Simulation summary

r²SCAN run on ZrPd5Al4 (P4/mmm) finished: resistivity times mean free path along worst axis = 18.9 ×10⁻¹⁶ Ω m², spin polarisation of current = 1 %